Calculated properties

compound, symmetry, functional, mean electron mass [electron masses]
ZnLa2O4, "C2/m, No. 12", r2SCAN, 0.59
RbRaNbS4, P21/m, r2SCAN+rVV10, 1.50
AgK5O2Se, "P4/mmm, No. 123", HSE06, 0.58
Sr3Y2O6, I4/mmm, r2SCAN, 0.42